First-principles data

r2SCAN+rVV10 predicts that Al2InAs3 (No. 9) (at 300 K) has a phonon frequency below which 50% of the heat is carried for a grain size of 100 nm of 65 cm-1 and a phonon frequency below which 90% of the heat is carried for a grain size of 100 nm of 163 cm-1.

r2SCAN+rVV10 predicts that CeCs2Br4Cl2 (No. 12) (at 300 K) has a phonon frequency below which 50% of the heat is carried for a grain size of 100 nm of 29 cm-1 and a phonon frequency below which 90% of the heat is carried for a grain size of 100 nm of 203 cm-1.

r2SCAN meta-GGA predicts that SnGeMoO6 (No. 102) (at 300 K) has a phonon frequency below which 50% of the heat is carried for a grain size of 100 nm of 112 cm-1 and a phonon frequency below which 90% of the heat is carried for a grain size of 100 nm of 260 cm-1.

r2SCAN meta-GGA gives ThOS (No. 129) (at 300 K) a phonon frequency below which 50% of the heat is carried for a grain size of 100 nm of 96 cm-1 and a phonon frequency below which 90% of the heat is carried for a grain size of 100 nm of 361 cm-1.

r2SCAN+U gives VTaMg2O6 (No. 146) (at 600 K) a phonon frequency below which 50% of the heat is carried for a grain size of 100 nm of 79 cm-1 and a phonon frequency below which 90% of the heat is carried for a grain size of 100 nm of 293 cm-1.

r2SCAN meta-GGA gives BiSr3NaO6 (No. 167) (at 300 K) a phonon frequency below which 50% of the heat is carried for a grain size of 100 nm of 64 cm-1 and a phonon frequency below which 90% of the heat is carried for a grain size of 100 nm of 165 cm-1.

r2SCAN+U predicts that VSnO4 (No. 109) (at 300 K) has a phonon frequency below which 50% of the heat is carried for a grain size of 100 nm of 124 cm-1 and a phonon frequency below which 90% of the heat is carried for a grain size of 100 nm of 313 cm-1.

r2SCAN meta-GGA gives MoCa2N3 (No. 2) (at 600 K) a phonon frequency below which 50% of the heat is carried for a grain size of 100 nm of 80 cm-1 and a phonon frequency below which 90% of the heat is carried for a grain size of 100 nm of 376 cm-1.